| Compound | Symmetry | System | Functional | Frequency at 50% cumulative lattice thermal conductivity for 100 nm grains [cm⁻¹] | Frequency at 90% cumulative lattice thermal conductivity for 100 nm grains [cm⁻¹] |
|---|---|---|---|---|---|
| trigonal praseodymium oxysulfide | P-3m1 | at a temperature of 600 K | DFT (r2SCAN) | 82 | 169 |
| BaCu2CoSe4 | Ama2 | at 300 K | DFT (r2SCAN) | 35 | 89 |
| triclinic BaAu2SnSe3S | P1 | at a temperature of 300 K | r²SCAN+rVV10 | 27 | 71 |